{"compound": "C6Ca", "space_group": "#166", "method": "r2SCAN", "plasma energy (a) [eV]": 7.1, "plasma energy (c) [eV]": 3.4}
{"compound": "NbPtZr2", "space_group": "#40", "method": "r2SCAN", "interband ε2 (0.5 eV)": 71, "interband ε2 (0.75 eV)": 53, "interband ε2 (1 eV)": 53, "interband ε2 (1.25 eV)": 55, "interband ε2 (1.5 eV)": 49, "interband ε2 (2 eV)": 29}
{"compound": "ordered K2.5Li0.5As", "space_group": "#194", "method": "r2SCAN+rVV10", "nearest neighbours (Li–As) [Å]": 2.41, "nearest neighbours (K–As) [Å]": 3.32, "nearest neighbours (K–Li) [Å]": 3.32}
{"compound": "AsKO9W2", "space_group": "#19", "method": "r2SCAN", "electrons per atom (filled shells, As 4p)": 1.1, "band centre from the valence band top (filled shells, As 4p) [eV]": -4.73, "electrons per atom (filled shells, O 2p)": 4.9, "band centre from the valence band top (filled shells, O 2p) [eV]": -2.38}
{"compound": "Al3Co2W3", "space_group": "#189", "system": "(11-20)-plane biaxial strain: +2.4%", "method": "LDA", "calculated band gap [eV]": 0.00}
{"compound": "BaVNiP2", "space_group": "I-4m2", "method": "SCAN", "density of states within about 0.2 eV of the Fermi level [states/eV per atom]": 0.333, "spin polarisation near the Fermi level [%]": 54.30, "largest spin moment on one atom [μB]": 1.249}
{"compound": "In2S3Si", "space_group": "#2", "method": "r2SCAN+rVV10", "mean electron mass [electron masses]": 0.52}
{"compound": "CuSbSe3Sr", "space_group": "#11", "method": "r2SCAN+rVV10", "volume [Å³ per atom]": 25.3}
{"compound": "AsLiO4Rb2", "space_group": "#36", "method": "r2SCAN", "field gradient Vzz (Li) [×10²¹ V/m²]": 0.174, "field gradient's asymmetry (Li)": 0.48, "quadrupole coupling size (Li) [MHz]": 0.169, "highest NQR line (Li) [MHz]": 0.087, "field gradient Vzz (As) [×10²¹ V/m²]": 1.64, "field gradient's asymmetry (As)": 0.57}
{"compound": "Fe(NH3)2PO4", "space_group": "P21/c", "method": "r2SCAN+U", "energy above hull [meV/atom]": 0.0, "density [g/cm³]": 2.50}
{"compound": "AgTiV", "space_group": "#139", "method": "r2SCAN", "states at the Fermi level per eV per atom of its element (Ti 3d)": 0.99, "states at the Fermi level per eV per atom of its element (V 3d)": 0.99, "states at the Fermi level per eV per atom of its element (Ag 4d)": 0.031}
{"compound": "GdOBr (gadolinium oxybromide)", "space_group": "#129", "system": "T = 300 K", "method": "r2SCAN+rVV10", "cubic forces at classical thermal displacements percent of harmonic": 14, "four phonon percent of heat carrying phonons scattering": 11, "tunnelling percent of conductivity": 1}
{"compound": "Sr2Bi2O2Se3", "space_group": "C2/m", "system": "Eu on Bi's site", "method": "r2SCAN with HSE06 band edges", "zero phonon line (electron capture at charge 0) [eV]": 0.91, "relaxation energy (electron capture at charge 0) [eV]": 0.28, "mean phonon energy (electron capture at charge 0) [meV]": 41, "lower bound on the Huang Rhys factor (electron capture at charge 0)": 6.8, "classical barrier to nonradiative capture (electron capture at charge 0) [eV]": 0.36, "emission peak if radiative (electron capture at charge 0) [eV]": 0.63}
{"compound": "AlN", "system": "Sn migration by the interstitial mechanism, wurtzite, charge +4", "method": "RPA+ on r2SCAN's orbitals", "remark": "r2SCAN's barrier changed by -0.40 eV from the smaller supercell to the larger, so it may not be converged in the cell's size; In r2SCAN a form with the displaced host atom further from the guest, or the host further rearranged, lies up to 0.5 eV below the lowest compact form; this method missed its lab check", "migration barrier (within the (0 0 1) plane) [eV]": 2.74}
{"compound": "GeMnTe4Tl2", "space_group": "#121", "method": "PBEsol", "calculated band gap [eV]": 0.00}
{"compound": "K2NaCo(NO2)6", "space_group": "Fm-3", "method": "r2SCAN+U", "mean electron mass [electron masses]": 3.50}
{"compound": "CsCr(SO4)2", "space_group": "P-3", "method": "r2SCAN+U", "energy above hull [meV/atom]": 0.0, "density [g/cm³]": 3.48}
{"compound": "BaF2O7Si2Y2", "space_group": "#2", "system": "vacant Ba site", "method": "r2SCAN with HSE06 band edges", "unpaired electrons (charge -1)": 1, "unpaired electrons (charge -2)": 0.00}
{"compound": "Cu9In2Y", "space_group": "#166", "method": "r2SCAN", "plasma frequency [eV]": 4.72, "rms Fermi velocity [×10⁵ m/s]": 5.56, "resistivity times mean free path [×10⁻¹⁶ Ω m²]": 13.5, "lowest plasma frequency [eV]": 4.45, "highest plasma frequency [eV]": 5.22, "resistivity times mean free path along best axis [×10⁻¹⁶ Ω m²]": 11.2}
{"compound": "ordered CdSe0.2Te0.8", "space_group": "#119", "method": "Stillinger-Weber (force field)", "shear modulus (Hill average) [GPa]": 21.51, "Young's modulus (Hill average) [GPa]": 55.60, "elastic constant C11 [GPa]": 75.19, "elastic constant C12 [GPa]": 25.02, "elastic constant C13 [GPa]": 33.39, "elastic constant C33 [GPa]": 67.29}
{"compound": "ordered HfSe1.2Te0.8", "space_group": "#8", "system": "two-dimensional crystal, 1 layer thick", "method": "rVV10", "cleavage energy [J/m²]": 0.37}
{"compound": "half-Heusler lithium zinc nitride (211)", "method": "r2SCAN", "surface energy [J/m²]": 1.41}
{"compound": "Sr2Pd3AuGa4", "space_group": "P-4m2", "method": "r2SCAN", "bulk modulus [GPa]": 85}
{"compound": "NiPtAu2", "space_group": "P2/m", "method": "PBEsol+DMFT", "largest lasting moment of a d shell in the paramagnet [μB]": 0.753, "largest instantaneous moment of a d shell [μB]": 1.043}
{"compound": "As2Bi2Hf3Sc", "space_group": "#156", "method": "PBEsol", "energy of formation [eV per atom]": -0.77}
{"compound": "AgCa8Pt2", "space_group": "#8", "method": "r2SCAN", "plasma frequency [eV]": 2.61, "rms Fermi velocity [×10⁵ m/s]": 3.25, "resistivity times mean free path [×10⁻¹⁶ Ω m²]": 25.5, "lowest plasma frequency [eV]": 2.50, "highest plasma frequency [eV]": 2.71, "resistivity times mean free path along best axis [×10⁻¹⁶ Ω m²]": 23.8}
{"compound": "HfZrRh2Bi2", "space_group": "Pm", "method": "r2SCAN", "mean Bader basin volume (Hf) [Å³]": 15.6, "mean Bader basin volume (Zr) [Å³]": 15.6, "mean Bader basin volume (Rh) [Å³]": 22.5, "mean Bader basin volume (Bi) [Å³]": 27.2}
{"compound": "Ag3Te3Y", "space_group": "#148", "method": "r2SCAN+rVV10", "elastic constant (C15) [GPa]": 2.5}
{"compound": "BiAl0.5Sc0.5O3/Ca0.5Pb0.5TiO3 on LaAlO3(001)", "method": "a dielectric-dependent hybrid + spin-orbit coupling", "remark": "this method failed a lab check: barrier for electrons", "electron barrier from the first layer into the second [eV]": -0.620}
{"compound": "Ba3P4Zn2", "space_group": "#12", "method": "HISS", "mean electron mass [electron masses]": 0.34}
{"compound": "ScTaB4", "space_group": "Immm", "method": "r2SCAN", "elastic constant (C44) [GPa]": 268, "elastic constant (C55) [GPa]": 268, "elastic constant (C66) [GPa]": 286}
{"compound": "Ga5Sr", "space_group": "#191", "method": "optPBE-vdW", "density of states within about 0.2 eV of the Fermi level [states/eV per atom]": 0.439}